DFT results

r2SCAN+rVV10 with HSE06 band edges gives TiO2(100) (P4_2/mnm) on orthorhombic BaGeO3(001) a valence band lineup (TiO2 measured from BaGeO3) of 1.47 eV and a conduction band lineup (TiO2 measured from BaGeO3) of -0.657 eV.
r2SCAN+rVV10 with HSE06 band edges gives cubic BeSe(110) on tetragonal CuGaS2(110) a valence band lineup (BeSe measured from CuGaS2) of -0.47 eV.
r2SCAN+rVV10 with HSE06 band edges predicts that orthorhombic Bi2TeO6(010) on cubic Ar(100) has a valence band lineup (Bi2TeO6 measured from Ar) of 3.30 eV and a conduction band lineup (Bi2TeO6 measured from Ar) of -4.15 eV.
r2SCAN+rVV10 with HSE06 band edges gives cubic PbSe(110) on orthorhombic ZrO2(110) a valence band lineup (PbSe measured from ZrO2) of 3.00 eV and a conduction band lineup (PbSe measured from ZrO2) of -2.19 eV.
r2SCAN+rVV10 with HSE06 band edges predicts that cubic LiF(100) on tetragonal SrCu2O2(101) has a valence band lineup (LiF measured from SrCu2O2) of -5.02 eV and a conduction band lineup (LiF measured from SrCu2O2) of 3.74 eV.
r2SCAN+rVV10 with HSE06 band edges predicts that Fm-3m CaF2(111) on R-3m Ba3P2O8(0001) has a valence band lineup (CaF2 measured from Ba3P2O8) of -4.29 eV and a conduction band lineup (CaF2 measured from Ba3P2O8) of -1.85 eV.
r2SCAN+rVV10 with HSE06 band edges predicts that triclinic CaGe2O5(10-1) on rhombohedral Bi2GeTe4(0001) has a valence band lineup (CaGe2O5 measured from Bi2GeTe4) of -2.40 eV and a conduction band lineup (CaGe2O5 measured from Bi2GeTe4) of 1.92 eV.
r2SCAN+rVV10 with HSE06 band edges predicts that InSe(0001) (P6_3/mmc) on orthorhombic SrY2O4(001) has a valence band lineup (InSe measured from SrY2O4) of 0.67 eV and a conduction band lineup (InSe measured from SrY2O4) of -3.51 eV.
r2SCAN+rVV10 with HSE06 band edges gives tetragonal Na4OI2(001) on tetragonal AlInAs2(100) [zincblende (110)] a valence band lineup (Na4OI2 measured from AlInAs2) of -0.46 eV and a conduction band lineup (Na4OI2 measured from AlInAs2) of 1.86 eV.
r2SCAN+rVV10 with HSE06 band edges gives P63/mmc MoTe2(0001) on R-3m BaTiF6(11-20) a valence band lineup (MoTe2 measured from BaTiF6) of 5.45 eV and a conduction band lineup (MoTe2 measured from BaTiF6) of 0.0170 eV.
r2SCAN+rVV10 with HSE06 band edges predicts that orthorhombic AlGaN2(010) [wurtzite (10-10)] on orthorhombic ZnCl2(110) has a valence band lineup (AlGaN2 measured from ZnCl2) of 1.53 eV and a conduction band lineup (AlGaN2 measured from ZnCl2) of 0.349 eV.
r2SCAN+rVV10 with HSE06 band edges gives orthorhombic AlGaN2(100) [wurtzite (11-20)] on cubic CaF2(110) a valence band lineup (AlGaN2 measured from CaF2) of 4.37 eV and a conduction band lineup (AlGaN2 measured from CaF2) of -0.734 eV.
r2SCAN+rVV10 with HSE06 band edges gives Immm CsS(011) on P42/mnm GeO2(110) a valence band lineup (CsS measured from GeO2) of 3.26 eV and a conduction band lineup (CsS measured from GeO2) of 2.22 eV.
r2SCAN+rVV10 with HSE06 band edges predicts that tetragonal ZnSnAs2(100) on rhombohedral CuGaO2(01-12) has a valence band lineup (ZnSnAs2 measured from CuGaO2) of 1.21 eV and a conduction band lineup (ZnSnAs2 measured from CuGaO2) of -0.58 eV.
r2SCAN+rVV10 with HSE06 band edges gives tetragonal Cs2HgO2(110) on cubic GaAs(110) a valence band lineup (Cs2HgO2 measured from GaAs) of -1.35 eV and a conduction band lineup (Cs2HgO2 measured from GaAs) of 0.75 eV.
r2SCAN+rVV10 with HSE06 band edges gives tetragonal BaCu2O2(100) on hexagonal MoSe2(0001) a valence band lineup (BaCu2O2 measured from MoSe2) of 0.318 eV and a conduction band lineup (BaCu2O2 measured from MoSe2) of 1.50 eV.